Simulation summary

SmCo2B2 (space group I4/mmm, tetragonal) by PBEsol (remark: other calculations of this phase find no net moment) => net moment per formula unit 5.69 μB
Rb3FeO3 (space group C2/m) by r²SCAN+U => net moment per formula unit 0.00 μB
VCo3Al2 (space group P4/mmm, tetragonal) by HSE06 (remark: other calculations of this phase find no net moment) => net moment per formula unit 2.73 μB
Cs3CuCoO5 (space group C2/m, monoclinic) by PBEsol => net moment per formula unit 0.00 μB
CaRu2O5 (space group Cmcm, orthorhombic) by r2SCAN => net moment per formula unit 0.00 μB
Ta3Ru (space group P4/nmm, tetragonal) by r2SCAN => net moment per formula unit 0.00 μB
CeRuSiH (space group P4/nmm, tetragonal) by r2SCAN (remark: other calculations of this phase find no net moment) => net moment per formula unit 0.78 μB
CoReO4 (space group C2/m) by HSE06 => net moment per formula unit 0.00 μB
Al2HfS5 (space group I4_1/amd, tetragonal) by r²SCAN+rVV10 => net moment per formula unit 0.00 μB
monoclinic NaNiO2 by r2SCAN (remark: the magnetic order is undecided) => net moment per formula unit 1.0 μB
RbPdCrF6 (space group P4_2/mmc, tetragonal) by r²SCAN+U => net moment per formula unit 5.00 μB
ilmenite-type MgTiO3 by r²SCAN+U => net moment per formula unit 0.00 μB
Ti4RuGe (space group Pm, monoclinic) by r2SCAN => net moment per formula unit 0.00 μB
MnTiS4 (space group P2/m, monoclinic) by r²SCAN+rVV10 => net moment per formula unit 0.00 μB
LiBaN (space group P4_2/mmc, tetragonal) by r2SCAN => net moment per formula unit 0.00 μB
TlBi2Te4 (space group R-3m, rhombohedral) by rev-vdW-DF2 => net moment per formula unit 0.00 μB
Lu2V2Si3O12 (space group I4_1/acd, tetragonal) by r²SCAN+U+rVV10 (remark: the magnetic order is undecided) => net moment per formula unit 0.00 μB
Be2MnO3 (space group Cmc2_1, orthorhombic) by r2SCAN => net moment per formula unit 0.00 μB
Sc8WN10 (space group C2/m, monoclinic) by LDA => net moment per formula unit 0.00 μB
Ca2BiN (space group Cmcm) by r²SCAN+rVV10 => net moment per formula unit 0.00 μB
Ti3Mo2Ga3H (space group P6_3/mcm, hexagonal) by r2SCAN => net moment per formula unit 0.00 μB
Ti2CrCoIr2Ga2 (space group P-4m2, tetragonal) by r2SCAN => net moment per formula unit 0.99 μB
CoCd (space group P-6m2) by PBEsol (remark: another spin order may be lower) => net moment per formula unit 1.45 μB
V2CrCo6Al3 (space group Immm) by r²SCAN+rVV10 (remark: another spin order may be lower) => net moment per formula unit 7.00 μB